First-principles data

| Compound | Space group | Case | Method | Remark | Maximum S²σ/τ at room temperature [×10¹⁰ W/(m K² s)] | Maximum S²σ/τ at 600 K [×10¹⁰ W/(m K² s)] | Maximum S²σ/τ at 900 K [×10¹⁰ W/(m K² s)] |
|---|---|---|---|---|---|---|---|
| tin(II) phosphite | Cc | n-type conduction | r²SCAN + spin-orbit coupling | - | 16 | 37 | 52 |
| SrSi2 | P4332 | holes | HSE06 + spin-orbit coupling | - | 10 | 29 | 41 |
| langasite-type Ba3Zn3(TeO6)(PO4)2 | - | n-type conduction | r²SCAN + spin-orbit coupling | - | 2.9 | 7.7 | 13 |
| palladium vanadium oxide (PdV2O6) | C2/c | holes | r²SCAN + spin-orbit coupling | The undoped crystal's own electrons and holes change the coefficient by 10 μV/K or more up to 10¹⁸ per cm³ at 600 K and up to 10¹⁹ at 900 K, and the second set's often at heavier doping and lower temperature too. Those values hang on the gap, and on giving electrons and holes the same relaxation time. r2SCAN usually makes a gap too narrow. HSE06 gives these bands a gap of 1.99 eV | 6.5 | 14 | 19 |